Within DFT-HSE06, hexagonal RbLiTe in No. 187 is found to have a calculated bandgap energy of 2.86 eV.

Within DFT-r2SCAN, orthorhombic MoNi6Sb in No. 25 is found to have a L* of 84, a CIELAB a* of 0.00, a CIE b* of 1 and a C* value in CIELAB color space of 1.

Within MACE-MPA-0 (machine-learned potential), LaCuAl2Ga in I4mm (+3% biaxial strain in the (001) plane) is found to have a lowest zone-center optical phonon frequency (negative if imaginary) of 87.67 1/cm.

a tetragonal Nb3Si2(100)/scheelite CaWO4(101) junction was studied in r²SCAN+rVV10, where its minimum interfacial distance equals 2.09 Å and its interface dipole Δ equals 1.38 eV.

Within r²SCAN+rVV10, monoclinic Rb3GeS3 in No. 12 is found to have a shear modulus of 13.3 GPa, an elastic modulus (E) of 33.5 GPa, a Poisson's coefficient ν of 0.26, a mass density of 3.30 g/cm^3, a bulk modulus of elasticity of 22.7 GPa and a universal anisotropy of 0.53.

Within DFT-HSE06, trigonal SrPdPtO6 in No. 149 is found to have a high-frequency dielectric constant of 11.0, a refraction index of 3.32, a birefringence Δn of 1.749, a reflectivity below the band gap of 0.289 and an electronic polarizability of 23.2 Å³ per formula unit.

a tetragonal bismuth chloride oxide(001) slab was studied in r²SCAN+rVV10, where its VBM depth below vacuum equals 7.77 eV.

Within r²SCAN+rVV10 with HSE06 band edges, the tetragonal Cu2HgGeS4(001)/palmierite-type Ba3V2O8(01-12) heterointerface is found to have a VBO (film − the substrate) of 2.64 eV and a CBO (film − the substrate) of -1.62 eV.

Within DFT-r2SCAN, Ca3RhCu in P21/m (-1.6% biaxial strain in the (100) plane) (remark: doubtful) is found to have a density of states within about 0.2 eV of the Fermi energy of 0.363 states/eV per atom.

orthorhombic DyCoC2 in No. 38 was studied in DFT-r2SCAN, where its ρ (I ∥ a) at room temperature equals 46 uOhm cm, its resistivity ρb at room temperature equals 68 uOhm cm and its resistivity ρc at room temperature equals 55 uOhm cm.

tetragonal Rb2TeCl2F4 in No. 139 was studied in r²SCAN+rVV10, where its Vzz at the Cl nucleus equals 12.7 ×10²¹ V/m², its asymmetry parameter of the electric field gradient at Cl equals 0.00, its absolute value of the nuclear quadrupole coupling constant of chlorine equals 25.0 MHz, its highest-frequency Cl NQR line equals 12.5 MHz, its Vzz at the F nucleus equals 8.88 ×10²¹ V/m² and its asymmetry parameter of the electric field gradient at F equals 0.07.

Within DFT-r2SCAN, Zn2Ti3O8 in C2/m is found to have a shortest Ti–O bond length of 1.90 Å and a shortest Zn–O bond length of 1.95 Å.

Within HSE06+SOC, free holes in tetragonal Ca5As3F in No. 140 is found to have a S at carrier concentration 1e+18 cm⁻³ and T = 900 K of 605 μV K⁻¹, a S at carrier concentration 1e+19 cm⁻³ and T = 900 K of 409 μV K⁻¹, a S at carrier concentration 1e+20 cm⁻³ and T = 900 K of 229 μV K⁻¹ and a S at carrier concentration 1e+21 cm⁻³ and T = 900 K of 86 μV K⁻¹.

orthorhombic POCl3 in No. 31 was studied in r²SCAN+D4 (remark: doubtful), where its direction-averaged hole mass mh (harmonic mean) equals 2.795 m0.

Within r²SCAN+rVV10, orthorhombic C8H6AgF6N4P in No. 43 is found to have a bulk modulus of elasticity of 18.4 GPa.

F-43m InAs(110) on Fm-3m Li2Se(110) was studied in r²SCAN+rVV10, where its interface separation energy equals 1.00 J m-2, its minimum interfacial distance equals 2.55 Å and its interface dipole Δ equals 0.845 eV.

orthorhombic SrNb2F11 in No. 72 was studied in DFT-r2SCAN, where its absolute value of the nuclear quadrupole coupling constant of niobium equals 66.1 MHz and its highest-frequency Nb NQR line equals 10.2 MHz.

tetragonal BaCdBiH in No. 129 was studied in r²SCAN+D4, where its cell volume per atom equals 26.2 Å³/atom.

Hf3PtSe8 in P-3m1 (+1.6% biaxial strain in the (0001) plane) was studied in HSE06+D3(BJ), where its cell volume per atom equals 23.3 Å³/atom.

tetragonal Mg2Sb in No. 129 was studied in DFT-r2SCAN, where its cell volume per atom equals 23.9 Å³/atom.

Within r²SCAN+rVV10 with HSE06 band edges, Os(0001)/LiCl(110) (rock salt structure) is found to have a Schottky barrier height for electrons of 3.94 eV.

a tetragonal Ba3Y2O6(101) slab in No. 139 (8.5 Å thick film) was studied in DFT-HSE06, where its calculated minimum direct energy gap equals 3.902 eV.

Within DFT-r2SCAN, a neutral C-site vacancy in cubic HfTa3C4 in No. 221 (C-rich growth, Wyckoff site 1b at x = 0.5, y = 0.5, z = 0.5) is found to have an unrelaxed E_form of 0.90 eV and a ΔM_tot of 0.0 μB.

Within DFT-r2SCAN, a neutral Hf-site vacancy in hexagonal Hf5Ge3 in No. 193 (Wyckoff position 4d (1/3, 2/3, 0), Hf-rich conditions) is found to have an unrelaxed E_form of 2.22 eV.

Within a learned potential, amorphous Sb20As13Se67 (remark: the network and its density may be an artifact of the potential) is found to have a ρ of 4.814 g/cm^3 and an atomic density (N) of 33.319 atoms/nm³.

orthorhombic Li2CdZnGa6As8 in No. 25 was studied in r²SCAN+rVV10, where its mass density equals 5.27 g/cm^3, its E_hull (compound itself excluded from the hull) equals 38 meV/atom and its atomization energy per atom equals 3.17 eV per atom.

Within r²SCAN+rVV10, rhombohedral LaYBiTe in No. 160 is found to have a real permittivity ε′ at 633 nm of 8.2 and an absorptive part ε2 of the complex permittivity for 633 nm light of 5.5.

Within rVV10, AuPSeS in P1 is found to have a maximum zone-centre vibrational frequency of the computational cell of 600.9 1/cm and an alloy formation enthalpy from the Cm parent compounds AuPS2 and AuPSe2 of 4.280 meV/atom.

Within r²SCAN+DMFT at 600 K with a fixed double counting, tetragonal WFe2 in No. 139 (double counting: fixed, bands: r2scan, kelvin: 600) is found to have a magnetic-ion character at the poorer band edge in DMFT, set to 0 if gapless or if a wide band determines the gap of 0.00 % and a mean long-time local moment on iron in dynamical mean-field theory of 1.32 μB.

Within LAK, tetragonal SrYRu2Ge2 in No. 99 is found to have a cell volume per atom of 22.4 Å³/atom.

ScZrIrPt in F-43m was studied in DFT-r2SCAN, where its mean atoms-in-molecules (AIM) charge on Sc equals 1.65 e, its mean atoms-in-molecules (AIM) charge on Zr equals 1.77 e, its mean atoms-in-molecules (AIM) charge on Ir equals -1.78 e and its mean atoms-in-molecules (AIM) charge on Pt equals -1.64 e.

triclinic Rb4PbO4 in No. 2 was studied in DFT-r2SCAN, where its frequency of the highest phonon mode equals 565 1/cm, its maximum ωLO(Γ) equals 565 1/cm, its phonon band centre equals 182 1/cm, its Debye temperature from the mean phonon frequency equals 349 K, its largest phonon band gap equals 187 1/cm and its zero-point energy (ZPE) equals 33.9 meV/atom.